Computed values

r2SCAN gives intermetallic Ni2Al5 in C2/c a colour CIELAB (L*) of 84, a colour CIELAB (a*) of 0.00, a colour CIELAB (b*) of 1 and a colour CIELAB (C*) of 1.

r2SCAN predicts that intermetallic MnRu in Pm-3m has a colour CIELAB (L*) of 79, a colour CIELAB (a*) of 4, a colour CIELAB (b*) of -3 and a colour CIELAB (C*) of 5.

r2SCAN gives intermetallic Ca2Zn2In in Cmmm a colour CIELAB (L*) of 78, a colour CIELAB (a*) of 6, a colour CIELAB (b*) of 8 and a colour CIELAB (C*) of 10.

r2SCAN predicts that intermetallic Sc2CuAl3 in Pmm2 has a colour CIELAB (L*) of 75, a colour CIELAB (a*) of 4, a colour CIELAB (b*) of 6 and a colour CIELAB (C*) of 7.